DFT results

crystal & space group & case & functional & remark & result \\
\hline
Mg$_3$TeSe$_2$ & Cc, no. 9 & fluorine at the tellurium position (F$_\text{Te}$) & r2SCAN+rVV10 with HSE06 band edges & - & 0–0 transition energy for hole capture starting from charge state 0 2.44 eV; relaxation energy for hole capture in charge state 0 1.20 eV; average vibrational quantum for hole capture by a center of charge 0 24 meV; lower-bound estimate of the Huang–Rhys parameter S for hole trapping in charge state 0 49.9; classical nonradiative hole-trapping barrier (defect charge 0 before capture) 0.32 eV; vertical emission energy for radiative hole capture by the 0 state 1.24 eV \\
monazite TbPO$_4$ & - & - & r2SCAN & 4f levels left out & hull distance 29 meV atom⁻¹; theoretical density 6.16 g/cc \\